PBEsol run on Y3TlZnP4 (P-43m) finished: cell volume = 261.3 Å³, number of atoms in the cell = 9
PET-OMat-S (machine-learned potential) run on rhombohedral Fe4MnNi2 (#166) finished: unit cell volume (hexagonal axes) = 238.5 Å³, number of formula units Z = 3, volume per atom = 11.36 Å³